First-principles data

Task: estimate the r²SCAN+rVV10 result for C5H12ClN (P21/c).
Answer: nitrogen electric field gradient (Vzz) 1.94 ×10²¹ V/m², (Vxx − Vyy)/Vzz at the N site 0.11, absolute value of the nuclear quadrupole coupling constant of nitrogen 0.960 MHz, highest nuclear quadrupole resonance frequency of nitrogen 0.745 MHz, chlorine electric field gradient (Vzz) -3.37 ×10²¹ V/m² and (Vxx − Vyy)/Vzz at the Cl site 0.37

Q: What does r2SCAN meta-GGA give for Ti6Nb2V (C2/m)?
A: The average Ti Bader charge is 0.44 e, the average Nb Bader charge is -0.83 e and the average V Bader charge is -0.99 e.

Task: estimate the SCAN result for As2Mo (Cmc21) (+2% (001) biaxial strain, out-of-plane dimension fixed).
Answer: density of states N(E) averaged over approximately EF ± 0.2 eV 0.181 states/eV per atom

Q: What does r2SCAN meta-GGA give for AsPScZr (P4/mmm)?
A: The shear modulus is 74.7 GPa, the modulus of elasticity is 185 GPa, the Poisson coefficient is 0.24, the calculated density is 5.18 g/cm^3, the modulus of hydrostatic compression is 117 GPa and the universal anisotropy index A^U is 0.71.

Task: estimate the r2SCAN meta-GGA result for CaAl2S4 (I422).
Answer: ΔEf -1.6 eV per atom

Task: estimate the r²SCAN+rVV10 with HSE06 band edges result for an O_Cl center in antifluorite Cl6K2Pt (Fm-3m) (host decomposition products as atomic reservoirs).
Answer: defect formation energy with EF halfway between the VBM and CBM 1.73 eV

Q: What does r2SCAN meta-GGA give for the GaP(110)/Au interface?
A: The energy per unit interface area is 0.666 J m⁻².

Q: What does r²SCAN+rVV10 give for C8H6BrN3O2 (P-1)?
A: The average C Bader charge is 0.67 e, the average H Bader charge is 0.17 e, the average O Bader charge is -1.22 e, the average N Bader charge is -1.32 e and the average Br Bader charge is -0.03 e.